RbDyP2O7 (P21/c) / r2SCAN / unit cell volume 711.5 Å³ / number of atoms in the cell 44
Al2GaInSb4 (Amm2) / TPSS / unit cell volume (16 atoms) 498.9 Å³
Ru3NiSc2 (R-3m) / r2SCAN / unit cell volume (hexagonal axes, 18 atoms) 278.3 Å³ / volume per atom 15.46 Å³
SnZr2CGe2 (P3m1) / rev-vdW-DF2 / unit cell volume 130.5 Å³ / number of atoms in the cell 6
AlScBa (P4/nmm) / HSE06 / unit cell volume 200.0 Å³ / number of atoms in the cell 6
ReSnCl8 (Immm) / r2SCAN+rVV10 / unit cell volume 500.6 Å³ / number of formula units Z 2
SrPt3O6 (Cmmm) / vdW-DF / unit cell volume (Z = 2) 266.0 Å³
Au3Zn (I4/mcm) / r2SCAN / unit cell volume 267.4 Å³ / number of formula units Z 4
Hf2ZrTiS8 (P-42m) / revPBE / unit cell volume (12 atoms) 245.1 Å³
NiIrMo2Ge2 (P-4m2) / PBEsol / unit cell volume 85.52 Å³ / number of atoms in the cell 6
yttrium orthovanadate (YVO4) (I41/amd) / r2SCAN / unit cell volume (Z = 4) 319.4 Å³
MoRu3BeSi2 (Pnma) / r2SCAN / unit cell volume 351.1 Å³ / number of formula units Z 4
B2AsP (Cm) / GFN1-xTB (tight binding) / unit cell volume 200.5 Å³ / number of atoms in the cell 16
Ga2Se2Te (R3m) / rev-vdW-DF2 / unit cell volume (hexagonal axes) 356.4 Å³ / number of atoms in the cell 15
CuPbPF (P4/mmm) / PET-MAD-S 1.6 (machine-learned potential) / unit cell volume (4 atoms) 76.48 Å³ / volume per atom 19.12 Å³
Ge9Si (I-4) / PBEsol / unit cell volume (20 atoms) 450.1 Å³ / volume per atom 22.50 Å³